Computed values

## rhombohedral Ge3Bi2Se6 (space group R3m), under 0.5 GPa pressure
r²SCAN+rVV10 results
theoretical band gap: 0.0 eV

## monoclinic CaK3HAs2O8 (space group C2/m)
r²SCAN shifted to the HSE06 gap results
refractive index at long wavelengths: 1.62
electronic permittivity: 2.62
refractive index at 589 nm: 1.63
birefringence at long wavelengths: 0.031
birefringence at 589 nm: 0.032
Abbe number: 59

## SrGe(PO4)2 (space group C2/c), at 300 K
r²SCAN results
lattice thermal conductivity within one 100 nm grain (a): 1.7 W/(m K)
lattice thermal conductivity within one 100 nm grain (b): 3.7 W/(m K)
lattice thermal conductivity within one 100 nm grain (c): 2.2 W/(m K)

## β-HgS (space group F-43m), silver dopant on a mercury site, Δμ at the growth limit of lowest defect ΔHf
r²SCAN+rVV10 with HSE06 band edges results
formation energy with Fermi level at valence band top (charge +1): 1.06 eV
formation energy with Fermi level at valence band top (charge 0): 0.89 eV
formation energy with Fermi level at valence band top (charge -1): 1.00 eV